First-principles data

HSE06@PBE run on monoclinic BaS2 (No. 15), (010) face, slab thickness = 9.6 Å finished: computed direct gap E_g,dir = 2.763 eV
HSE06 run on SiGe (P-3m1) finished: computed direct gap E_g,dir = 0.694 eV
GW (G0W0 from PBE) run on antifluorite Li2S, -1% uniaxial strain parallel to [111] finished: computed direct gap E_g,dir = 6.147 eV
GFN1-xTB (tight binding) run on SiC (P3m1), at 7.5 GPa finished: computed direct gap E_g,dir = 2.937 eV; vs measured: SiC (cubic, F-43m) at ambient pressure: smallest direct gap = 6.0 eV (300 K)
HSE06 run on rhombohedral Al4C3 (R-3m), at 16 GPa finished: computed direct gap E_g,dir = 2.937 eV
r²SCAN run on cubic CoAl (No. 198) (remark: doubtful: the gap is so narrow that the bands may be crossed or inverted) finished: computed direct gap E_g,dir = 0.064 eV
HSE06 run on HfTiN2F2 (P-4m2) finished: computed direct gap E_g,dir = 3.866 eV
PBEsol run on beta-NaN3, +0.8% biaxial strain parallel to (0001) finished: computed direct gap E_g,dir = 4.449 eV